Calculated properties

With MACE-MPA-0 (machine-learned potential), we obtain for CdZnSiO4 [Imma, no. 74] a cell volume V (Z = 4) of 312.5 Å³ and a volume per atom of 11.16 Å³. With AM05, we obtain for galena (PbS) a unit cell volume (Z = 4) of 206.6 Å³.